{"compound": "SrYb2SbBr3", "space_group": "P4/mmm", "method": "r2SCAN+rVV10", "shortest Sr–Br bond length [Å]": 3.04, "shortest Yb–Br bond length [Å]": 3.04, "shortest Yb–Sb bond length [Å]": 3.04}
{"compound": "Al₂CoFe", "space_group": "I4/mmm", "method": "DFT (r2SCAN)", "shortest Co–Al bond length [Å]": 2.50, "shortest Fe–Al bond length [Å]": 2.50}